1. In₃GaSe₃S (Pm, monoclinic): r2SCAN+D3(BJ) mean interlayer d-spacing 8.261 angstrom